- C10H12BN3O2 in Pc: r²SCAN+rVV10 distance to the convex hull 203 meV/atom, atomisation energy per atom 4.97 eV/atom, D_calc 1.50 g/cm3